Calculated properties

With r2SCAN, we obtain for the (11-20) surface of Ru5Co3 (P3m1) (6.6 Å film) a density of states within about 0.2 eV of the Fermi level of 1.053 states/eV per atom, a spin polarisation near the Fermi level of -5.79 % and a largest spin moment on one atom of 2.155 μB. Calculations on TaPt₂ (#63) (uniaxial strain ε = -1.5% along [100]) with r2SCAN yield a density of states within about 0.2 eV of the Fermi level of 0.357 states/eV per atom, an energy relative to the unstrained cell of 4.318 meV/atom and a uniaxial stress, positive in tension of -5.888 GPa. With LDA, we obtain for TiIrAgAl₆ (#99) a density of states within about 0.2 eV of the Fermi level of 0.401 states/eV per atom. With PBEsol, we obtain for the (010) CoNiSi₂ surface (#26) (17.3 Å slab) a density of states within about 0.2 eV of the Fermi level of 0.426 states/eV per atom. Calculations on Ir₂Al₃ (#139) with BEEF-vdW yield a density of states within about 0.2 eV of the Fermi level of 0.565 states/eV per atom, a Drude plasma energy (mean over directions) of 4.514 eV, a Drude plasma energy (in the basal plane) of 5.327 eV, a Drude plasma energy (along c) of 2.093 eV, a resistivity times mean free path, ρλ (mean over directions) of 11.38 10⁻¹⁶ Ω m² and a resistivity times mean free path, ρλ (in the basal plane) of 8.217 10⁻¹⁶ Ω m². With PBEsol, we obtain for PbAg2AlSe4 (I222) a density of states within about 0.2 eV of the Fermi level of 0.289 states/eV per atom. With TM, we obtain for Sc3HfN4 (Cmmm) (-2% uniaxial strain along [001]) a density of states within about 0.2 eV of the Fermi level of 0.140 states/eV per atom. Calculations on the (001) BaCuGa₂ surface (#63) (3.5 Å slab) with HSE06 yield a density of states within about 0.2 eV of the Fermi level of 0.736 states/eV per atom. With r2SCAN, we obtain for Ta₂Mn (#139) a density of states within about 0.2 eV of the Fermi level of 0.343 states/eV per atom and a mean Fermi velocity of 6.611 10⁵ m/s. Calculations on the (112̄0) Co₂PdNi₄ surface (#160) (5.0 Å slab) with r2SCAN yield a density of states within about 0.2 eV of the Fermi level of 1.021 states/eV per atom, a spin polarisation near the Fermi level of -64.66 % and a largest spin moment on one atom of 2.053 μB. With r2SCAN, we obtain for a (001) film of CaCrO3 (about 8 Å thick, with Se for the outermost O) a density of states within about 0.2 eV of the Fermi level of 0.352 states/eV per atom, a spin polarisation near the Fermi level of 100 % and a largest spin moment on one atom of 2.634 μB. Calculations on LaZn₃Al (#107) (uniaxial strain ε = -1.6% along [110]) with HSE06 yield a density of states within about 0.2 eV of the Fermi level of 0.314 states/eV per atom. With PBEsol, we obtain for Ag₉Au (#123) (remark: doubtful) a density of states within about 0.2 eV of the Fermi level of 0.240 states/eV per atom. With LDA, we obtain for LaSc₂Cu (#99) (in the LaY₂Cu lattice) a density of states within about 0.2 eV of the Fermi level of 1.758 states/eV per atom and a mean Fermi velocity of 1.768 10⁵ m/s. Calculations on the (010) NiIn₂ surface (#70) (4.7 Å slab) with HSE06 yield a density of states within about 0.2 eV of the Fermi level of 0.505 states/eV per atom. With rSCAN, we obtain for ZrSnSe2Te2 (P3m1) a density of states within about 0.2 eV of the Fermi level of 0.148 states/eV per atom. Calculations on FeRh₂In (#225) with PBEsol yield a density of states within about 0.2 eV of the Fermi level of 1.094 states/eV per atom, a mean Fermi velocity of 1.795 10⁵ m/s, a spin polarisation near the Fermi level of -83.15 % and a largest spin moment on one atom of 3.272 μB. Calculations on FePt₄Ni₄ (#139) with HSE06 yield a density of states within about 0.2 eV of the Fermi level of 0.334 states/eV per atom, a spin polarisation near the Fermi level of -42.90 % and a largest spin moment on one atom of 3.643 μB. Calculations on ScPTe (#129) (in the ScAsTe lattice) with SCAN+rVV10 yield a density of states within about 0.2 eV of the Fermi level of 0.375 states/eV per atom. Calculations on Zr₃TiTa₂Ge₄ (#38) with r2SCAN yield a density of states within about 0.2 eV of the Fermi level of 0.406 states/eV per atom. With WC, we obtain for CdGeAs2 (P-4m2) a density of states within about 0.2 eV of the Fermi level of 0.190 states/eV per atom and a mean Fermi velocity of 3.863 10⁵ m/s. Calculations on V4WC4 (I4/m) with SG4 yield a density of states within about 0.2 eV of the Fermi level of 0.472 states/eV per atom. With HSE06, we obtain for NbZr₂SiC₄ (#156) a density of states within about 0.2 eV of the Fermi level of 0.352 states/eV per atom. With HSE06, we obtain for the (110) Ca₃Mg₂Ga₄ surface (#12) (12.4 Å slab) a density of states within about 0.2 eV of the Fermi level of 0.538 states/eV per atom.